Simulation summary

Y6IrO12 [R-3] | r2SCAN, quasi-harmonic to first order, at constant pressure, with the electrons' part, if any | Cp(300 K) from r2SCAN: 380 J/(mol K)
ordered Mg0.5Cd0.5S [R-3m, no. 166] | r²SCAN | heat capacity at constant volume (50 K): 12.4 J/(mol K) | heat capacity at constant volume (100 K): 29.4 J/(mol K) | heat capacity at constant volume (200 K): 42.6 J/(mol K) | heat capacity at constant volume (298 K): 46.4 J/(mol K) | heat capacity at constant volume (600 K): 49.0 J/(mol K) | heat capacity at constant volume (1000 K): 49.6 J/(mol K)
HfTiRhAu3 [P4mm, no. 99], 1:1 superlattice | PBEsol+DMFT | Sommerfeld coefficient γ: 12.360 mJ/(mol K²)
Si0.61B0.39 glass (2.450 g/cc) | r2SCAN+rVV10 (remark: a learned potential made the glass) | phonon entropy at 300 K: 1.89 k_B per atom | zero point energy EZP: 79.8 meV per atom